First-principles data

compound  space group  method  result
rhombohedral AlBiO3  R3c  DFT-r2SCAN  nearest neighbours (Al–O) 1.87 Å; nearest neighbours (Bi–O) 2.29 Å
C6H12O4·H2O  C2  r2SCAN+rVV10  nearest neighbours (H–O) 0.99 Å; nearest neighbours (C–H) 1.09 Å